DFT (PBEsol) predicts that HfZrTa2Si4 in Pmmm has a unit cell volume of 130.7 Å³ and a number of formula units Z of 1.

r²SCAN+rVV10 gives Cs3NaPb8O18 in P63/mmc a cell volume of 1238 Å³ and a number of formula units Z of 2.

r²SCAN+U predicts that RbLiFe2Si4O12 in No. 5 has a volume of the unit cell of 452.4 Å³, a number of atoms in the cell of 40 and a volume per atom of 11.31 Å³.

r2SCAN meta-GGA gives SbInF6 in No. 148 (remark: doubtful) a unit cell volume (hexagonal axes, Z = 3) of 394.5 Å³.